Calculated properties

DFT-PBEsol predicts that Ba2SbSnAs [P21/m, #11] has a unit cell volume (Z = 2) of 374.4 Å³.